When sinoite (disilicon dinitride oxide) is calculated with diffusion Monte Carlo on cohesion (with LDA's fixed nodes), the DMC cohesive energy is 6.24 eV/atom.